{"compound": "TiNa2RbF6", "space_group": "Pnnm", "method": "r2SCAN+U", "average partial charge on rubidium by Bader partitioning [e]": 0.91, "average partial charge on sodium by Bader partitioning [e]": 0.91, "average partial charge on titanium by Bader partitioning [e]": 2.20, "average partial charge on fluorine by Bader partitioning [e]": -0.82}
{"compound": "Tl3SeF(100) slab", "space_group": "P2_1/m", "system": "thickness t = 15.2 Å", "method": "DFT-r2SCAN", "surface energy [J m⁻²]": 0.20}
{"compound": "Ag2CuAu9", "space_group": "Cmmm", "system": "at 8 GPa", "method": "DFT-r2SCAN", "longest Cu bond length in the first coordination shell [angstrom]": 2.810, "ΔV/V [%]": -4.697}
{"compound": "ordered PbHf0.8Zr0.2O3(01-18) slab", "space_group": "R3m", "method": "DFT-r2SCAN", "surface energy [J m⁻²]": 1.12}